Calculated properties

Within r²SCAN+rVV10, Na3YPa2Te6 (C2/m) is found to have a unit cell volume (Z = 2) of 750.5 Å³ and a volume per atom of 31.27 Å³.
ScAsTe (Pnma) was studied in HSE06, where its unit cell volume (12 atoms) equals 266.2 Å³ and its volume per atom equals 22.18 Å³.
CaLa2InS (P4/mmm) was studied in MS0, where its unit cell volume equals 162.3 Å³ and its number of atoms in the cell equals 5.
Within PET-OMat-S (machine-learned potential), IrNi4Ag3 (P3m1) is found to have a unit cell volume (Z = 1) of 111.6 Å³.
Li2BaGeTe4 (I-42m) was studied in r2SCAN, where its unit cell volume (Z = 2) equals 519.0 Å³.
Within SevenNet-l3i5 (machine-learned potential), Sc3CuZnCd2Si2 (Amm2) is found to have a unit cell volume of 328.4 Å³ and a number of atoms in the cell of 18.
Within r²SCAN+D3(BJ), MgGa2 (Fd-3m) is found to have a unit cell volume (Z = 8) of 436.1 Å³.
Within GFN1-xTB (tight binding), WSSe (Cm) is found to have a unit cell volume of 213.5 Å³ and a number of formula units Z of 4.